We ran DFT-r2SCAN on SnTa3S6 [P63/mcm] and found that its volume of the unit cell (Z = 2) is 423.6 Å³. We ran DFT-PBEsol on intermetallic V4Mo3Co [P4/mmm] and found that its volume of the unit cell (8 atoms) is 107.8 Å³. We ran RPBE on diamond cubic silicon and found that its volume of the unit cell (8 atoms) is 167.0 Å³. When zirconium ditelluride [P-3m1] is calculated with DFT (LDA), the volume of the unit cell is 82.99 Å³ and the number of formula units Z is 1.